Calculated properties

Within r2SCAN+rVV10, C9H7NS in P212121 is found to have an electrons per atom (filled shells, S 3p) of 3.7 and a band centre from the valence band top (filled shells, S 3p) of -3.18 eV.
C11H14Cl3NO6 in P21 was studied in r2SCAN+rVV10, where its electrons per atom (filled shells, N 2p) equals 3.6, its band centre from the valence band top (filled shells, N 2p) equals -2.90 eV, its electrons per atom (filled shells, Cl 3p) equals 5.0 and its band centre from the valence band top (filled shells, Cl 3p) equals -2.66 eV.
rhombohedral lanthanum technetium bromide La7TcBr12 in No. 148 was studied in r2SCAN+rVV10, where its electrons per atom (filled shells, La 5d) equals 1.9, its band centre from the valence band top (filled shells, La 5d) equals -3.20 eV, its electrons per atom (filled shells, La 4f) equals 0.2, its band centre from the valence band top (filled shells, La 4f) equals -2.63 eV, its electrons per atom (filled shells, Tc 4d) equals 6.2 and its band centre from the valence band top (filled shells, Tc 4d) equals -1.67 eV.
Within r²SCAN, monoclinic TeSe3O9 in No. 9 is found to have an electrons per atom (filled shells, Te 5s) of 0.7, a band centre from the valence band top (filled shells, Te 5s) of -9.98 eV, an electrons per atom (filled shells, Te 5p) of 1.3, a band centre from the valence band top (filled shells, Te 5p) of -5.82 eV, an electrons per atom (filled shells, Se 4p) of 2.1 and a band centre from the valence band top (filled shells, Se 4p) of -5.00 eV.
Within r²SCAN, orthorhombic Sr-Zn compound SrZn3 in No. 63 is found to have an electrons per atom (filled shells, Zn 3d) of 10 and a band centre from the Fermi level (filled shells, Zn 3d) of -7.46 eV.
Within r²SCAN, monoclinic TiLi4Te3O12 in No. 3 is found to have an electrons per atom (filled shells, O 2p) of 5.0 and a band centre from the valence band top (filled shells, O 2p) of -3.43 eV.
monoclinic Ag3O8C2 in No. 14 was studied in r²SCAN, where its electrons per atom (filled shells, Ag 4d) equals 9.2, its band centre from the valence band top (filled shells, Ag 4d) equals -4.13 eV, its electrons per atom (filled shells, C 2p) equals 1.4, its band centre from the valence band top (filled shells, C 2p) equals -6.99 eV, its electrons per atom (filled shells, O 2p) equals 4.7 and its band centre from the valence band top (filled shells, O 2p) equals -4.14 eV.
Within r²SCAN, monoclinic La-Ir-Pt-Ag compound La4IrPtAg2 in No. 10 is found to have an electrons per atom (filled shells, La 5d) of 2.1, a band centre from the Fermi level (filled shells, La 5d) of -2.42 eV, an electrons per atom (filled shells, La 4f) of 0.2, a band centre from the Fermi level (filled shells, La 4f) of -2.39 eV, an electrons per atom (filled shells, Ir 5d) of 8.0 and a band centre from the Fermi level (filled shells, Ir 5d) of -2.79 eV.
Within r2SCAN+rVV10, monoclinic sodium lead cerium selenide Na2PbCeSe4 in No. 10 is found to have an electrons per atom (filled shells, Pb 6s) of 1.9, a band centre from the valence band top (filled shells, Pb 6s) of -6.72 eV, an electrons per atom (filled shells, Pb 6p) of 1.6, an electrons per atom (filled shells, Ce 5d) of 2.1, an electrons per atom (filled shells, Ce 4f) of 1.0 and a band centre from the valence band top (filled shells, Ce 4f) of -1.13 eV.
monoclinic thallium neptunium bromide TlNpBr4 in No. 15 was studied in r2SCAN+rVV10, where its electrons per atom (filled shells, Br 4p) equals 5.3 and its band centre from the valence band top (filled shells, Br 4p) equals -3.06 eV.
tetragonal bismuth molybdenum oxide Bi2MoO6 in No. 121 was studied in r²SCAN, where its electrons per atom (filled shells, O 2p) equals 4.9 and its band centre from the valence band top (filled shells, O 2p) equals -2.34 eV.
Within r²SCAN, orthorhombic Pt-In-Al compound PtInAl in No. 62 is found to have an electrons per atom (filled shells, Al 3p) of 2.1 and a band centre from the Fermi level (filled shells, Al 3p) of -4.53 eV.
triclinic C15H15N3O2 in No. 2 was studied in r2SCAN+rVV10, where its electrons per atom (filled shells, N 2p) equals 3.1 and its band centre from the valence band top (filled shells, N 2p) equals -4.91 eV.
Within r²SCAN, Zr2NbGa in P4/mmm is found to have an electrons per atom (filled shells, Ga 4p) of 2.4 and a band centre from the Fermi level (filled shells, Ga 4p) of -2.35 eV.
orthorhombic Zr-Zn-Ga compound Zr2ZnGa2 in No. 43 was studied in r²SCAN, where its electrons per atom (filled shells, Ga 4p) equals 2.6 and its band centre from the Fermi level (filled shells, Ga 4p) equals -2.75 eV.
Within r2SCAN+rVV10, monoclinic In2YGeTe4 in No. 10 is found to have an electrons per atom (filled shells, Ge 4p) of 2.1, an electrons per atom (filled shells, Te 5s) of 1.7, a band centre from the Fermi level (filled shells, Te 5s) of -11.33 eV, an electrons per atom (filled shells, Te 5p) of 4.4 and a band centre from the Fermi level (filled shells, Te 5p) of -2.81 eV.
monoclinic PdNi3TiZrHfAs4 in No. 6 was studied in r²SCAN, where its electrons per atom (filled shells, As 4p) equals 3.8 and its band centre from the Fermi level (filled shells, As 4p) equals -4.39 eV.
Within r2SCAN+rVV10, orthorhombic Cs4AtCl3 in No. 65 is found to have an electrons per atom (filled shells, Cs 5p) of 6.0, a band centre from the valence band top (filled shells, Cs 5p) of -7.00 eV, an electrons per atom (filled shells, At 6p) of 5.7, a band centre from the valence band top (filled shells, At 6p) of -0.32 eV, an electrons per atom (filled shells, Cl 3p) of 5.8 and a band centre from the valence band top (filled shells, Cl 3p) of -1.30 eV.
hexagonal Ba-Pt-Ag compound BaPt3Ag2 in No. 191 was studied in r²SCAN, where its electrons per atom (filled shells, Ba 5p) equals 6.0, its band centre from the Fermi level (filled shells, Ba 5p) equals -13.23 eV, its electrons per atom (filled shells, Pt 5d) equals 9.2, its band centre from the Fermi level (filled shells, Pt 5d) equals -2.52 eV, its electrons per atom (filled shells, Ag 4d) equals 9.8 and its band centre from the Fermi level (filled shells, Ag 4d) equals -4.74 eV.
Within r²SCAN, cubic CoCu6GeS8 in No. 216 is found to have an electrons per atom (filled shells, Ge 4p) of 2.2, an electrons per atom (filled shells, S 3p) of 4.8 and a band centre from the Fermi level (filled shells, S 3p) of -3.90 eV.
Within r²SCAN, tetragonal Ti-V-Al compound Ti2V2Al in No. 139 is found to have an electrons per atom (filled shells, Ti 3d) of 3.0, a band centre from the Fermi level (filled shells, Ti 3d) of -1.53 eV, an electrons per atom (filled shells, V 3d) of 3.9, a band centre from the Fermi level (filled shells, V 3d) of -1.50 eV, an electrons per atom (filled shells, Al 3p) of 2.6 and a band centre from the Fermi level (filled shells, Al 3p) of -2.73 eV.
tetragonal osmium oxide OsO4 in No. 121 was studied in r2SCAN+rVV10, where its electrons per atom (filled shells, Os 5d) equals 4.6, its band centre from the valence band top (filled shells, Os 5d) equals -4.79 eV, its electrons per atom (filled shells, O 2p) equals 4.5 and its band centre from the valence band top (filled shells, O 2p) equals -1.83 eV.
Within r²SCAN, tetragonal Mg-Pd-Pt-Zn compound MgPdPtZn in No. 119 is found to have an electrons per atom (filled shells, Pd 4d) of 9.6, a band centre from the Fermi level (filled shells, Pd 4d) of -3.22 eV, an electrons per atom (filled shells, Pt 5d) of 9.4, a band centre from the Fermi level (filled shells, Pt 5d) of -3.32 eV, an electrons per atom (filled shells, Zn 3d) of 10 and a band centre from the Fermi level (filled shells, Zn 3d) of -7.35 eV.
Within r2SCAN+U+rVV10, monoclinic Ce2NiF10·8H2O in No. 14 is found to have an electrons per atom (filled shells, Ce 5d) of 1.1, a band centre from the valence band top (filled shells, Ce 5d) of -4.20 eV, an electrons per atom (filled shells, Ce 4f) of 0.7, a band centre from the valence band top (filled shells, Ce 4f) of -3.11 eV, an electrons per atom (filled shells, Ni 3d) of 8.2 and a band centre from the valence band top (filled shells, Ni 3d) of -1.55 eV.